First-principles data

Q: What does VASP (PBEsol with hybrid band edges) give for SnS with Na impurities at 10^19.63 cm⁻³, grown at 450 °C under conditions corresponding to 1 on a scale from anion-poor (0) to anion-rich (1)?
A: The log10 of the holes per cm³ is 19.64, the log10 of the compensating charge per cm³ is 13.42 and the supersaturation is -0.171 eV.

Q: What does VASP (PBEsol with hybrid band edges) give for GaAs with Mg impurities at 10^17.55 cm⁻³, grown at 800 °C under conditions corresponding to 0.45 on a scale from anion-poor (0) to anion-rich (1)?
A: The log10 of the holes per cm³ is 17.51, the acceptor level is 0.0203 eV, the log10 of the compensating charge per cm³ is 13.81 and the supersaturation is -0.460 eV.

Task: estimate the VASP (PBEsol with hybrid band edges) result for Si, doped with 10^20.25 cm⁻³ Ga and 10^20.6 cm⁻³ C, grown at 900 °C with 10^0 bar of hydrogen, annealed at 725 °C.
Answer: log10 of the holes per cm³ 20.25, acceptor level 0.0431 eV and supersaturation 1.45 eV

Q: What does HSE (33% exact exchange) defect energies in mass action give for CuI, doped with 10^16 cm⁻³ Na, grown at 350 °C with anion share 0.69?
A: The log10 of the holes per cm³ is 19.93, the log10 of the solubility per cm³ is 14.64 and the supersaturation is 0.169 eV.

Q: What does HSE (25% exact exchange, 33% in cubic BN) defect energies in mass action give for B-doped diamond (C) with N_B = 10^19.3 cm⁻³ and T_growth = 1700 °C?
A: The log10 of the holes per cm³ is 17.57 and the supersaturation is -0.371 eV.

Q: What does our DFT code (r2SCAN) give for InSe with Zn impurities at 10^16.2 cm⁻³, grown at 600 °C under conditions corresponding to 0.7 on a scale from anion-poor (0) to anion-rich (1)?
A: The log10 of the holes per cm³ is 16.09, the log10 of the compensating charge per cm³ is 15.39, the log10 of the solubility per cm³ is 17.75 and the supersaturation is -0.297 eV.

Q: What does our DFT code (r2SCAN) give for as-grown cubic BN with 10^17.9 cm⁻³ Be doping (growth conditions: 1300 °C, anion share 0.9)?
A: The log10 of the holes per cm³ is 17.30, the log10 of the solubility per cm³ is 18.88 and the supersaturation is -0.602 eV.

Q: What does VASP (PBEsol) give for CuInSe2 grown at 350 °C (anion share 1, Cu share 0.86) with Zn at a doping level of 10^15 cm⁻³?
A: The log10 of the holes per cm³ is 20.73, the acceptor level is 0.0386 eV, the log10 of the compensating charge per cm³ is 18.4 and the supersaturation is -0.778 eV.

Q: What does VASP (PBEsol) give for zinc-doped InAs with a dopant concentration of 10^20.37 cm⁻³, annealed at 400 °C after growth at 700 °C, an anion share of 1 and a hydrogen partial pressure of 10^−1 bar?
A: The log10 of the holes per cm³ is 20.36, the acceptor level is 0.0153 eV and the supersaturation is 0.0210 eV.

Q: What does VASP (PBEsol with hybrid band edges) give for SnSe–20% SnS solid solution with 10^19.5 cm⁻³ Na doping, grown at 700 °C (anion share 0.85)?
A: The log10 of the holes per cm³ is 19.73, the acceptor level is 0.00159 eV, the log10 of the compensating charge per cm³ is 15.66 and the supersaturation is -0.359 eV.

Q: What does VASP (PBEsol with hybrid band edges) give for silicon containing 10^18.7 Ga atoms/cm³ and 10^20 Sn atoms/cm³ as grown in a 10^0 bar hydrogen ambient at 750 °C?
A: The log10 of the holes per cm³ is 18.57.

Task: estimate the HSE06 defect energies in mass action result for GaSe with Cd impurities at 10^17.8 cm⁻³, grown at 860 °C under conditions corresponding to 1 on a scale from anion-poor (0) to anion-rich (1).
Answer: log10 of the holes per cm³ 16.27, log10 of the compensating charge per cm³ 15.32, log10 of the solubility per cm³ 17.24 and supersaturation 0.226 eV

Task: estimate the DFT code (r2SCAN) result for GaSb with Be impurities at 10^20.23 cm⁻³, grown at 700 °C under conditions corresponding to 1 on a scale from anion-poor (0) to anion-rich (1).
Answer: log10 of the holes per cm³ 20.23, acceptor level 0.00997 eV, log10 of the compensating charge per cm³ 16.62 and supersaturation -0.305 eV

Q: What does VASP (PBEsol) give for 4H-SiC, doped with 10^17 cm⁻³ Al, grown at 1400 °C with anion share 0.7?
A: The log10 of the holes per cm³ is 16.73 and the supersaturation is -1.34 eV.

Task: estimate the VASP (PBEsol with hybrid band edges) result for GaP, doped with 10^18.5 cm⁻³ Zn, grown at 1000 °C with anion share 0.7.
Answer: log10 of the holes per cm³ 18.33, log10 of the solubility per cm³ 19.54 and supersaturation -0.487 eV

Q: What does VASP (PBEsol with hybrid band edges) give for CdTe with P impurities at 10^17.2 cm⁻³, grown at 1000 °C under conditions corresponding to 0.2 on a scale from anion-poor (0) to anion-rich (1)?
A: The log10 of the holes per cm³ is 17.08, the acceptor level is 0.0498 eV, the log10 of the compensating charge per cm³ is 16.71 and the supersaturation is -0.777 eV.